Task: estimate the DFT-r2SCAN result for Ta₄RhIr₃ [No. 47].
Answer: 5d-projected local density of states at the Fermi level per eV per tantalum atom 0.86, 4d-projected local density of states at the Fermi level per eV per rhodium atom 0.36 and 5d-projected local density of states at the Fermi level per eV per iridium atom 0.36

Task: estimate the DFT-r2SCAN result for Sr₂Sc₂Sn₂O [No. 139].
Answer: 4d-projected local density of states at the Fermi level per eV per strontium atom 0.011, 3d-projected local density of states at the Fermi level per eV per scandium atom 0.11, 5s-projected local density of states at the Fermi level per eV per tin atom 0.002, 5p-projected local density of states at the Fermi level per eV per tin atom 0.046 and 2p-projected local density of states at the Fermi level per eV per oxygen atom 0.007

Task: estimate the DFT-r2SCAN result for TiPtSi [P21/m].
Answer: 3d-projected local density of states at the Fermi level per eV per titanium atom 0.82, 5d-projected local density of states at the Fermi level per eV per platinum atom 0.13 and 3p-projected local density of states at the Fermi level per eV per silicon atom 0.070

Q: What does DFT-r2SCAN give for Ca₂Ni₃GaAs₄ [No. 115]?
A: The 3d-projected local density of states at the Fermi level per eV per calcium atom is 0.16, the 3d-projected local density of states at the Fermi level per eV per nickel atom is 0.67, the 4s-projected local density of states at the Fermi level per eV per gallium atom is 0.18, the 4p-projected local density of states at the Fermi level per eV per gallium atom is 0.15, the 4s-projected local density of states at the Fermi level per eV per arsenic atom is 0.056 and the 4p-projected local density of states at the Fermi level per eV per arsenic atom is 0.33.

Q: What does DFT-r2SCAN give for Ti₂Co [No. 63]?
A: The 3d-projected local density of states at the Fermi level per eV per titanium atom is 0.90 and the 3d-projected local density of states at the Fermi level per eV per cobalt atom is 0.29.

Q: What does DFT-r2SCAN give for ordered Ti₃In₀.₅Al₀.₅ [No. 187]?
A: The 3d-projected local density of states at the Fermi level per eV per titanium atom is 0.50, the 5s-projected local density of states at the Fermi level per eV per indium atom is 0.005, the 5p-projected local density of states at the Fermi level per eV per indium atom is 0.089 and the 3p-projected local density of states at the Fermi level per eV per aluminum atom is 0.096.

Task: estimate the DFT-r2SCAN result for LaYCo₂Ga₂ [No. 164].
Answer: 5d-projected local density of states at the Fermi level per eV per lanthanum atom 0.84, 4f-projected local density of states at the Fermi level per eV per lanthanum atom 0.12, 4d-projected local density of states at the Fermi level per eV per yttrium atom 0.64, 3d-projected local density of states at the Fermi level per eV per cobalt atom 0.99, 4s-projected local density of states at the Fermi level per eV per gallium atom 0.024 and 4p-projected local density of states at the Fermi level per eV per gallium atom 0.64

Task: estimate the DFT-r2SCAN result for Ti₃GaCN [No. 164].
Answer: 3d-projected local density of states at the Fermi level per eV per titanium atom 0.74, 4s-projected local density of states at the Fermi level per eV per gallium atom 0.015, 4p-projected local density of states at the Fermi level per eV per gallium atom 0.15, 2p-projected local density of states at the Fermi level per eV per carbon atom 0.037 and 2p-projected local density of states at the Fermi level per eV per nitrogen atom 0.091

Q: What does DFT-r2SCAN give for Zr₂NbPt [No. 123]?
A: The 4d-projected local density of states at the Fermi level per eV per zirconium atom is 0.67, the 4d-projected local density of states at the Fermi level per eV per niobium atom is 1.07 and the 5d-projected local density of states at the Fermi level per eV per platinum atom is 0.18.

Q: What does DFT-r2SCAN give for CoPd12Pt3 [P4/mmm]?
A: The 3d-projected local density of states at the Fermi level per eV per cobalt atom is 0.68, the 4d-projected local density of states at the Fermi level per eV per palladium atom is 1.10 and the 5d-projected local density of states at the Fermi level per eV per platinum atom is 1.39.

Task: estimate the DFT-r2SCAN result for Mo₂Pd₉Cu [No. 123].
Answer: 4d-projected local density of states at the Fermi level per eV per molybdenum atom 1.48, 4d-projected local density of states at the Fermi level per eV per palladium atom 0.27 and 3d-projected local density of states at the Fermi level per eV per copper atom 0.25

Task: estimate the DFT-r2SCAN result for ZrNb₂Sb [No. 63].
Answer: 4d-projected local density of states at the Fermi level per eV per zirconium atom 0.64, 4d-projected local density of states at the Fermi level per eV per niobium atom 0.62, 5s-projected local density of states at the Fermi level per eV per antimony atom 0.008 and 5p-projected local density of states at the Fermi level per eV per antimony atom 0.074

Q: What does DFT-r2SCAN give for YCoGe₂ [No. 71]?
A: The 4d-projected local density of states at the Fermi level per eV per yttrium atom is 0.32, the 3d-projected local density of states at the Fermi level per eV per cobalt atom is 0.62, the 4s-projected local density of states at the Fermi level per eV per germanium atom is 0.021 and the 4p-projected local density of states at the Fermi level per eV per germanium atom is 0.15.

Q: What does r²SCAN+U give for Am₂Ti₃O₈ [No. 12]?
A: The 6d-projected local density of states at the Fermi level per eV per americium atom is 0.017, the 5f-projected local density of states at the Fermi level per eV per americium atom is 0.90, the 3d-projected local density of states at the Fermi level per eV per titanium atom is 0.11 and the 2p-projected local density of states at the Fermi level per eV per oxygen atom is 0.016.

Q: What does DFT-r2SCAN give for AgAu₄Sb [No. 65]?
A: The 4d-projected local density of states at the Fermi level per eV per silver atom is 0.058, the 5d-projected local density of states at the Fermi level per eV per gold atom is 0.086, the 5s-projected local density of states at the Fermi level per eV per antimony atom is 0.062 and the 5p-projected local density of states at the Fermi level per eV per antimony atom is 0.52.

Q: What does DFT-r2SCAN give for Ca₂AuGa₂ [No. 12]?
A: The 3d-projected local density of states at the Fermi level per eV per calcium atom is 0.43, the 5d-projected local density of states at the Fermi level per eV per gold atom is 0.095, the 4s-projected local density of states at the Fermi level per eV per gallium atom is 0.030 and the 4p-projected local density of states at the Fermi level per eV per gallium atom is 0.81.

Task: estimate the DFT-r2SCAN result for Mg₄Au₃Zn [No. 123].
Answer: 5d-projected local density of states at the Fermi level per eV per gold atom 0.045 and 3d-projected local density of states at the Fermi level per eV per zinc atom 0.004

Task: estimate the DFT-r2SCAN result for YScPtGa [No. 38].
Answer: 4d-projected local density of states at the Fermi level per eV per yttrium atom 0.76, 3d-projected local density of states at the Fermi level per eV per scandium atom 0.74, 5d-projected local density of states at the Fermi level per eV per platinum atom 0.18, 4s-projected local density of states at the Fermi level per eV per gallium atom 0.020 and 4p-projected local density of states at the Fermi level per eV per gallium atom 0.71

Q: What does r²SCAN+rVV10 give for La₃PdN [No. 10]?
A: The 5d-projected local density of states at the Fermi level per eV per lanthanum atom is 0.61, the 4f-projected local density of states at the Fermi level per eV per lanthanum atom is 0.058, the 4d-projected local density of states at the Fermi level per eV per palladium atom is 0.13 and the 2p-projected local density of states at the Fermi level per eV per nitrogen atom is 0.077.

Q: What does DFT-r2SCAN give for Y₄Rh₃ [No. 166]?
A: The 4d-projected local density of states at the Fermi level per eV per yttrium atom is 0.50 and the 4d-projected local density of states at the Fermi level per eV per rhodium atom is 0.14.

Q: What does DFT-r2SCAN give for YPd₇Te₂ [No. 139]?
A: The 4d-projected local density of states at the Fermi level per eV per yttrium atom is 0.24, the 4d-projected local density of states at the Fermi level per eV per palladium atom is 0.33, the 5s-projected local density of states at the Fermi level per eV per tellurium atom is 0.042 and the 5p-projected local density of states at the Fermi level per eV per tellurium atom is 0.67.

Task: estimate the DFT-r2SCAN result for HfNb₅Mo₆ [No. 71].
Answer: 5d-projected local density of states at the Fermi level per eV per hafnium atom 0.66, 4d-projected local density of states at the Fermi level per eV per niobium atom 0.42 and 4d-projected local density of states at the Fermi level per eV per molybdenum atom 0.72

Task: estimate the DFT-r2SCAN result for Ta2VRu3 [Cmmm].
Answer: 5d-projected local density of states at the Fermi level per eV per tantalum atom 0.81, 3d-projected local density of states at the Fermi level per eV per vanadium atom 1.41 and 4d-projected local density of states at the Fermi level per eV per ruthenium atom 0.62

Q: What does DFT-r2SCAN give for ScZr₄N₄ [No. 87]?
A: The 3d-projected local density of states at the Fermi level per eV per scandium atom is 0.63, the 4d-projected local density of states at the Fermi level per eV per zirconium atom is 0.52 and the 2p-projected local density of states at the Fermi level per eV per nitrogen atom is 0.11.

Task: estimate the DFT-r2SCAN result for Cu₂GeTe₂S [No. 44].
Answer: 3d-projected local density of states at the Fermi level per eV per copper atom 0.16, 4s-projected local density of states at the Fermi level per eV per germanium atom 0.051, 4p-projected local density of states at the Fermi level per eV per germanium atom 0.11, 5s-projected local density of states at the Fermi level per eV per tellurium atom 0.007, 5p-projected local density of states at the Fermi level per eV per tellurium atom 0.31 and 3p-projected local density of states at the Fermi level per eV per sulfur atom 0.12

Task: estimate the DFT-r2SCAN result for SrPd₄SnP₂ [No. 123].
Answer: 4d-projected local density of states at the Fermi level per eV per strontium atom 0.24, 4d-projected local density of states at the Fermi level per eV per palladium atom 0.31, 5s-projected local density of states at the Fermi level per eV per tin atom 0.042, 5p-projected local density of states at the Fermi level per eV per tin atom 0.64 and 3p-projected local density of states at the Fermi level per eV per phosphorus atom 0.29

Task: estimate the r²SCAN+rVV10 result for RbSnGeTe₃ [No. 63].
Answer: 5s-projected local density of states at the Fermi level per eV per tin atom 0.085, 5p-projected local density of states at the Fermi level per eV per tin atom 0.037, 4s-projected local density of states at the Fermi level per eV per germanium atom 0.15, 4p-projected local density of states at the Fermi level per eV per germanium atom 0.069, 5s-projected local density of states at the Fermi level per eV per tellurium atom 0.007 and 5p-projected local density of states at the Fermi level per eV per tellurium atom 0.20

Task: estimate the DFT-r2SCAN result for face-centered cubic La.
Answer: 5d-projected local density of states at the Fermi level per eV per lanthanum atom 1.64 and 4f-projected local density of states at the Fermi level per eV per lanthanum atom 0.17

Task: estimate the DFT-r2SCAN result for La₆Rh₂Sn [No. 12].
Answer: 5d-projected local density of states at the Fermi level per eV per lanthanum atom 0.86, 4f-projected local density of states at the Fermi level per eV per lanthanum atom 0.11, 4d-projected local density of states at the Fermi level per eV per rhodium atom 0.21, 5s-projected local density of states at the Fermi level per eV per tin atom 0.018 and 5p-projected local density of states at the Fermi level per eV per tin atom 0.29

Q: What does DFT-r2SCAN give for Sr₃YSn₆ [No. 167]?
A: The 4d-projected local density of states at the Fermi level per eV per strontium atom is 0.35, the 4d-projected local density of states at the Fermi level per eV per yttrium atom is 0.78, the 5s-projected local density of states at the Fermi level per eV per tin atom is 0.019 and the 5p-projected local density of states at the Fermi level per eV per tin atom is 0.51.

Q: What does DFT-r2SCAN give for SrIn₂Al₂ [No. 139]?
A: The 4d-projected local density of states at the Fermi level per eV per strontium atom is 0.13, the 5s-projected local density of states at the Fermi level per eV per indium atom is 0.063, the 5p-projected local density of states at the Fermi level per eV per indium atom is 0.12 and the 3p-projected local density of states at the Fermi level per eV per aluminum atom is 0.18.

Task: estimate the DFT-r2SCAN result for Ti₃NbMn₂ [No. 123].
Answer: 3d-projected local density of states at the Fermi level per eV per titanium atom 0.61, 4d-projected local density of states at the Fermi level per eV per niobium atom 0.97 and 3d-projected local density of states at the Fermi level per eV per manganese atom 0.92